Simulation summary

When Nb2MoWS10 (P-4m2) is calculated with GGA-PBEsol, the cell volume is 339.9 Å³ and the number of formula units Z is 1.

We ran r²SCAN+rVV10 on cubic Ba3Ir4Sb4 (I-43m, cubic) and found that its cell volume V is 557.0 Å³ and its number of atoms in the cell is 22.

We ran r²SCAN on NaBiS2 (P4/mmm) and found that its unit cell volume is 91.13 Å³ and its number of formula units Z is 1.

We ran r²SCAN+SOC on rhombohedral BaSnF6 (R-3, rhombohedral) and found that its unit-cell volume (hexagonal axes, 24 atoms) is 350.8 Å³.

We ran MEAM (force field) on PdNi3 (Pmmn) and found that its unit-cell volume (Z = 2) is 96.62 Å³ and its volume per atom is 12.08 Å³.

We ran HSE on orthorhombic Al2Se3 (Imm2, orthorhombic) and found that its volume of the conventional unit cell (10 atoms) is 254.0 Å³.

When CdZn2Se3 (Cc) is calculated with HSE, the unit cell volume is 598.8 Å³, the number of formula units Z is 4 and the volume per atom is 24.95 Å³.

When triclinic Nb2Sb3O8(BO3) (P-1, triclinic) is calculated with r²SCAN, the conventional cell volume (Z = 2) is 466.1 Å³.

We ran rev-vdW-DF2 on trigonal KInSe2 (P-3m1, trigonal) and found that its conventional cell volume is 111.3 Å³ and its number of formula units Z is 1.

We ran GGA-PBEsol on tetragonal Ba2Sr2CuPdO4Se2 (I-4m2, tetragonal) and found that its conventional cell volume is 455.0 Å³ and its number of atoms in the cell is 24.

We ran r²SCAN on Sr2IrCu3Ge4 (P-4m2) and found that its unit cell volume is 185.4 Å³, its number of atoms in the cell is 10 and its volume per atom is 18.54 Å³.

When Ba2VO4 (I4/mmm) is calculated with GGA-PBEsol, the cell volume is 201.7 Å³, the number of atoms in the cell is 14 and the volume per atom is 14.41 Å³.

When rhombohedral Pb2Cd2S3Se (R-3m, rhombohedral) is calculated with GGA-PBEsol, the cell volume (hexagonal axes) is 554.4 Å³ and the number of formula units Z is 3.

When tetragonal OsBe15Sn16As32 (P-4, tetragonal) is calculated with r²SCAN, the unit-cell volume is 1435 Å³, the number of formula units Z is 1 and the volume per atom is 22.42 Å³.

When triclinic AuAlClBr3 (P1, triclinic) is calculated with r²SCAN+D4, the volume of the unit cell is 189.0 Å³ and the number of atoms in the cell is 6.

When orthorhombic ScVIr5B3 (Cmmm, orthorhombic) is calculated with GGA-PBE, the unit-cell volume is 515.6 Å³ and the number of formula units Z is 4.

We ran r²SCAN+U on orthorhombic CrSbO4 (Pna21, orthorhombic) and found that its conventional cell volume (24 atoms) is 255.4 Å³ and its volume per atom is 10.64 Å³.

We ran HSE on tetragonal K3AsO4 (I-42m, tetragonal) and found that its unit-cell volume is 303.5 Å³ and its number of formula units Z is 2.

We ran GGA-PBEsol on orthorhombic CaPb2Zr3O9 (Amm2, orthorhombic) and found that its conventional cell volume is 429.7 Å³ and its number of atoms in the cell is 30.

When tetragonal BaCdBiH (P4/nmm, tetragonal) is calculated with GGA-PBEsol, the volume of the unit cell is 200.0 Å³ and the number of atoms in the cell is 8.

When HfMo2N3 (P6322) is calculated with PET-OMat-S (machine-learned potential), the unit cell volume is 128.3 Å³, the number of atoms in the cell is 12 and the volume per atom is 10.69 Å³.

We ran GGA-PBEsol on monoclinic Ag3Rh3Co6Al4 (Cm, monoclinic) and found that its volume of the unit cell is 415.6 Å³ and its number of formula units Z is 2.

We ran MACE-MPA-0 (machine-learned potential) on orthorhombic NbMoPtNi (Pmmm, orthorhombic) and found that its cell volume V (Z = 1) is 59.72 Å³.

When CsGeF3 (R3c) is calculated with LDA, the conventional cell volume (hexagonal axes, 30 atoms) is 568.0 Å³.

When Mn4PdAl5 (P4/mmm) is calculated with GGA-PBEsol, the cell volume V is 129.5 Å³ and the number of formula units Z is 1.

We ran GGA-PBEsol on CaMgPH (P4/nmm) and found that its unit cell volume is 135.0 Å³ and its number of atoms in the cell is 8.

When monoclinic Y3LuCo4 (Cm, monoclinic) is calculated with GGA-PBEsol, the unit cell volume is 301.8 Å³ and the number of atoms in the cell is 16.

We ran r²SCAN on monoclinic TaNbW2S2O6 (Cm, monoclinic) and found that its volume of the unit cell is 316.1 Å³ and its number of formula units Z is 2.

When orthorhombic ordered GaTe0.5S0.5 (Fmmm, orthorhombic) is calculated with PET-OMAD-S (machine-learned potential), the conventional cell volume is 756.3 Å³ and the number of atoms in the cell is 32.

We ran GGA-PBEsol on tetragonal TiMo2Pt (P42/mmc, tetragonal) and found that its cell volume is 122.2 Å³ and its number of formula units Z is 2.

We ran r²SCAN+rVV10 on Hg2Cd2ZnTe5 (I-4m2) and found that its volume of the conventional unit cell is 668.0 Å³, its number of formula units Z is 2 and its volume per atom is 33.40 Å³.

We ran GGA-PBE on cubic Mn (Im-3m, cubic) (remark: not the ground state) and found that its unit-cell volume (2 atoms) is 21.82 Å³.